{"formula": "C10H20CuN2O4", "sg": "P1", "xc": "r2SCAN+rVV10 shifted to the HSE06 gap", "589 nm refractive index for polarization 42° off the c-axis": 1.55, "index of refraction at 589 nm along a principal axis tilted 40° from b": 1.60, "real part of the refractive index at 589 nm with the electric field 34° off the a axis": 1.70}
{"formula": "MnWO4", "sg": "C2/c", "xc": "r2SCAN+U+rVV10 shifted to the HSE06 gap", "refractive index nb at 589 nm": 2.18, "real part of the refractive index at 589 nm with the electric field 59° off the a axis": 2.26, "589 nm refractive index for polarization 18° off the c-axis": 2.45, "experimental value": "MnWO4 (huebnerite, P2/c): refractive index 2.22 (at 589 nm)"}
{"formula": "CaF8Li2Zr", "sg": "I-4", "xc": "r2SCAN shifted to the HSE06 gap", "refractive index at 589 nm (E ⊥ c)": 1.50, "n (E ∥ c, λ = 589 nm)": 1.51}
{"formula": "EuF7RbZr", "sg": "Cmcm", "xc": "r2SCAN shifted to the HSE06 gap", "refractive index at 589 nm for light polarized along a": 1.58, "refractive index nb at 589 nm": 1.59, "n (E ∥ c, λ = 589 nm)": 1.90}
{"formula": "BaZnCm2S5", "sg": "I4/mcm", "xc": "r2SCAN shifted to the HSE06 gap", "refractive index at 589 nm (E ⊥ c)": 2.78, "n (E ∥ c, λ = 589 nm)": 2.71}
{"formula": "Ag3FSe", "sg": "R3", "xc": "r2SCAN shifted to the HSE06 gap", "refractive index at 589 nm (E ⊥ c)": 2.87, "n (E ∥ c, λ = 589 nm)": 2.99}
{"formula": "ErIn3Sc2Se6", "sg": "C2/m", "xc": "r2SCAN+rVV10 shifted to the HSE06 gap", "refractive index at 589 nm for light polarized along a": 3.60, "refractive index nb at 589 nm": 3.61, "index of refraction at 589 nm for light polarized perpendicular to the ab-plane": 4.18}
{"formula": "BaCe2P4Zn", "sg": "Cmcm", "xc": "r2SCAN+rVV10 shifted to the HSE06 gap", "refractive index at 589 nm for light polarized along a": 4.01, "refractive index nb at 589 nm": 3.34, "n (E ∥ c, λ = 589 nm)": 3.89}
{"formula": "NaAlSe2", "sg": "C2/c", "xc": "r2SCAN shifted to the HSE06 gap", "refractive index at 589 nm for light polarized nearly perpendicular to the ab plane": 2.24, "refractive index nb at 589 nm": 2.26, "real part of the refractive index at 589 nm with the electric field 3° off the a axis": 2.27}
{"formula": "Cd2MgMnTe4", "sg": "Pmm2", "xc": "r2SCAN+rVV10 shifted to the HSE06 gap", "refractive index at 589 nm for light polarized along a": 2.80, "refractive index nb at 589 nm": 2.79, "n (E ∥ c, λ = 589 nm)": 2.80}
{"formula": "C3CdKN3O3", "sg": "Pnma", "xc": "r2SCAN shifted to the HSE06 gap", "refractive index at 589 nm for light polarized along a": 1.70, "refractive index nb at 589 nm": 1.50, "n (E ∥ c, λ = 589 nm)": 1.81}
{"formula": "AuBr6K2Mn", "sg": "I4/m", "xc": "r2SCAN+U+rVV10 shifted to the HSE06 gap", "refractive index at 589 nm (E ⊥ c)": 2.64, "n (E ∥ c, λ = 589 nm)": 1.87}
{"formula": "CF2MnO3Ra", "sg": "P63/m", "xc": "r2SCAN+U shifted to the HSE06 gap", "refractive index at 589 nm (E ⊥ c)": 1.71, "n (E ∥ c, λ = 589 nm)": 1.62}
{"formula": "C15H17N3O5", "sg": "P21", "xc": "r2SCAN+rVV10 shifted to the HSE06 gap", "589 nm refractive index for polarization 43° off the c-axis": 1.57, "refractive index nb at 589 nm": 1.67, "real part of the refractive index at 589 nm with the electric field 25° off the a axis": 1.84}
{"formula": "BaLa2S4", "sg": "Cmcm", "xc": "r2SCAN+rVV10 shifted to the HSE06 gap", "refractive index at 589 nm for light polarized along a": 2.47, "refractive index nb at 589 nm": 2.45, "n (E ∥ c, λ = 589 nm)": 2.42}
{"formula": "AlCoO3", "sg": "R-3", "xc": "r2SCAN+U shifted to the HSE06 gap", "refractive index at 589 nm (E ⊥ c)": 2.20, "n (E ∥ c, λ = 589 nm)": 2.24}